GaIn6Sb7 (space group No. 146) / r2SCAN meta-GGA / cell volume (hexagonal axes): 1436 Å³ / number of atoms in the cell: 42
Cl4NaRh (space group No. 15) / r2SCAN+rVV10 / conventional cell volume: 558.5 Å³ / number of formula units Z: 4
CoFeLa2O6 (space group No. 148) / SevenNet-l3i5 (machine-learned potential) / volume of the conventional unit cell (hexagonal axes): 362.5 Å³ / number of atoms in the cell: 30 / volume per atom: 12.08 Å³
Al5P3As2 (space group Imm2) / DFT (PBEsol) / unit cell volume: 428.1 Å³ / number of formula units Z: 2
Ruddlesden-Popper Ba2O4Sn / DFT (PBEsol) / unit cell volume (Z = 2): 228.7 Å³
Ag7Nb8O24 (space group No. 146) / r2SCAN meta-GGA / conventional cell volume (hexagonal axes): 1448 Å³ / number of atoms in the cell: 117
Ba3Pd2 (space group R-3) / r2SCAN meta-GGA / unit cell volume (hexagonal axes): 1608 Å³ / number of atoms in the cell: 45 / volume per atom: 35.74 Å³
CdMg3Sc8Se16 (space group No. 115) / r2SCAN+rVV10 / volume of the unit cell: 694.4 Å³ / number of formula units Z: 1 / volume per atom: 24.80 Å³
MoSe2Te2W (space group No. 6) / PBE+D3(BJ) / volume of the conventional unit cell: 133.4 Å³ / number of formula units Z: 1
Ta6GeSi2 (space group P-62m) / TM / unit cell volume: 146.9 Å³ / number of atoms in the cell: 9 / volume per atom: 16.32 Å³
I2Pb3Po2 (space group No. 12) / r2SCAN+rVV10 / unit cell volume (Z = 2): 553.0 Å³
Nb2Sb3Ta (space group No. 44) / DFT (PBEsol) / unit cell volume: 496.3 Å³ / number of formula units Z: 4